Calculations on Ta3NbV4Al4 (Pmm2) with r2SCAN+SOC yield a conventional cell volume of 184.9 Å³, a number of formula units Z of 1 and a volume per atom of 15.41 Å³.